Simulation summary

| crystal | space group | method | volume [Å³ per atom] |
|---|---|---|---|
| W2VO6 | P42/mnm | r²SCAN | 10.8 |
| Hf4ZrSSe9 | Cm | PET-MAD-S 1.6+D3(BJ) (machine-learned potential) | 24.9 |